{"compound": "Ti2C (110) grown on zinc-blende BN (110)", "method": "r²SCAN+rVV10", "minimum atom–atom distance between film and substrate [Å]": 1.87, "interface dipole barrier [eV]": -1.30}
{"compound": "CuZn (110)–PdSi (011) interface", "method": "r²SCAN+rVV10", "interfacial work of separation [J m-2]": 2.31, "work of adhesion (capped at twice the metal surface energy) [J m-2]": 2.31, "Young–Dupré contact angle [deg]": 65, "film–substrate separation [Å]": 1.81}
{"compound": "triclinic SrZnNi(PO4)2", "space_group": "P-1", "method": "r²SCAN+U", "V/N [Å3/atom]": 11.8}
{"compound": "Zr4Ni2N", "space_group": "Fd-3m", "method": "DFT-r2SCAN", "remark": "metallic, and in good metals electrons carry most of the heat", "B/G": 2.09, "compressional wave velocity [km s⁻¹]": 5.90, "transverse acoustic velocity [km s⁻¹]": 3.19, "average sound speed v_avg [km s⁻¹]": 3.56, "Debye temp. [K]": 419, "minimum lattice thermal conductivity [W m⁻¹ K⁻¹]": 1.1}
{"compound": "MgRuSi", "space_group": "Fmmm", "method": "DFT-r2SCAN", "Mg-site V_zz [×10²¹ V/m²]": 3.28, "quadrupole asymmetry parameter for magnesium": 0.65, "abs(C_Q) for Mg [MHz]": 15.8, "highest nuclear quadrupole resonance frequency of magnesium [MHz]": 4.43, "Ru-site V_zz [×10²¹ V/m²]": 4.27, "quadrupole asymmetry parameter for ruthenium": 0.07}
{"compound": "tetragonal CaIr2As2", "space_group": "I4/mmm", "method": "PET-MAD-S 1.6 (machine-learned potential)", "remark": "doubtful: the cell is unstable against strain in DFT", "C11 [GPa]": 204.9, "C12 [GPa]": 79.93, "C13 [GPa]": 59.01, "C33 [GPa]": 75.27, "C44 [GPa]": -24.59}
{"compound": "ceria (CeO2)", "space_group": "Fm-3m", "system": "using the r²SCAN-relaxed structure", "method": "DFT-HSE06", "remark": "on the structure from r²SCAN, of the electrons alone, at long wavelengths", "refr. index": 2.39, "refractive index anisotropy (Δn)": 0.000, "experiment": "refractive index 2.1 (fluorite, visible)"}
{"compound": "orthorhombic Rb2CdO2", "space_group": "Pbcn", "method": "DFT-r2SCAN", "effective electron mass in the c direction [m0]": 0.35, "conduction-band effective mass along b [m0]": 0.39, "conduction-band effective mass along a [m0]": 0.45}
{"compound": "Ta3C2As", "space_group": "P63/mmc", "method": "DFT-r2SCAN", "L*": 83, "CIELAB a* (+ red, − green)": 1, "CIELAB yellow-blue coordinate b*": 2, "CIELAB chroma C*": 2}
{"compound": "monoclinic Na2Sn(C2O4)2", "space_group": "C2/c", "method": "DFT-r2SCAN", "highest polar longitudinal optical phonon frequency [cm⁻¹]": 1737}
{"compound": "monoclinic Ta35MoN18 (10-1) surface", "space_group": "Cm", "method": "DFT-r2SCAN", "γ_surf [J m-2]": 3.11}
{"compound": "cubic Cs2AgIrCl6", "space_group": "Fm-3m", "method": "DFT-PBEsol", "shear modulus (VRH average) [GPa]": 13.96, "isotropic Young's modulus in the Voigt–Reuss–Hill (VRH) scheme [GPa]": 37.24, "C11 [GPa]": 55.16, "C12 [GPa]": 28.29, "C44 [GPa]": 14.33}
{"compound": "cubic Tl3PaF8", "space_group": "Pm-3m", "system": "gap: HSE06, wavelength: 589, thickness: 500", "method": "r²SCAN with independent particles and HSE06's gap, at long wavelengths", "n(0) (IPA)": 1.77, "independent-particle birefringence Δn in the long-wavelength limit": 0.000}
{"compound": "tetragonal Ca2Sb", "space_group": "I4/mmm", "system": "absolute temperature 300 K", "method": "r²SCAN+rVV10", "100 × F_cubic/F_harmonic at classical thermal displacements": 17, "four-phonon share of heat-carrying phonon scattering in per cent": 11, "percent of lattice heat conduction due to interband phonon tunneling": 4}
{"compound": "rhombohedral ordered HgSb0.5P0.5", "space_group": "R3m", "method": "r²SCAN+rVV10", "density of states at the Fermi level with spin-orbit coupling [per eV per atom]": 0.34}
{"compound": "monoclinic BeAs2", "space_group": "C2/c", "method": "HSE06 with spin–orbit coupling", "undoped electrical conductivity over relaxation time along the best-conducting direction at 600 K [×10¹⁸ per Ω m s]": 0.00097, "undoped electrical conductivity over relaxation time along the best-conducting direction at 900 K [×10¹⁸ per Ω m s]": 0.038, "undoped electrical conductivity over relaxation time along the second principal axis at 600 K [×10¹⁸ per Ω m s]": 0.00074, "undoped electrical conductivity over relaxation time along the second principal axis at 900 K [×10¹⁸ per Ω m s]": 0.030, "σ/τ (no doping, third principal direction, T = 600 K) [×10¹⁸ per Ω m s]": 0.00069, "σ/τ (no doping, third principal direction, T = 900 K) [×10¹⁸ per Ω m s]": 0.027}